DFT results

compound; symmetry; case; method; Debye temperature derived from elastic moduli [K]
MgSe; Cmc21; -; PBEsol; 238.3
ordered Sc0.5Al0.5N; #115; -; PBEsol; 602.0
LiTiSe2; #164; at p = 4 GPa; PBEsol; 403.3
Ca2NiN2; #12; -; r2SCAN; 439.8